Calculated properties

CsAu3 (P-62m) by r2SCAN, from the optical spectrum => Drude plasma frequency 6.04 eV